Simulation summary

YMnGa (space group #129)
functional: PET-OMat-S (machine-learned potential)
unit cell volume: 118.6 Å³
number of formula units Z: 2
volume per atom: 19.77 Å³

Sc₃AuO (space group #140)
functional: r2SCAN
volume of the unit cell (20 atoms): 331.6 Å³
volume per atom: 16.58 Å³

LiZrNbN₃ (space group #44)
functional: PBEsol
unit cell volume (12 atoms): 127.1 Å³

NiFe (space group #221)
functional: PBEsol
unit cell volume: 22.07 Å³
number of formula units Z: 1